## ScWN3 (space group #11), W-on-N antisite defect (W(N)), site 2e at 0.78 0.25 0.76, in equilibrium with the phases into which the crystal would decompose
r²SCAN with HSE06 band edges results
remark: further charges may be stable
energy of defect formation with the Fermi level at the gap centre: 6.18 eV

## In4(P2S6)3 (space group P21/c), (100) surface, ending in 9 S over 3 P, from the bulk band edges
HSE06 results
conduction band minimum below the vacuum level: 4.31 eV

## ordered SrGa1.5Al0.5 (space group #187)
r2SCAN results
DOS at E_F: 0.41 per eV per atom

## Ca3Al2(SO4)(OH)2F8·2H2O (space group #15)
r2SCAN results
calculated minimum direct band gap: 6.62 eV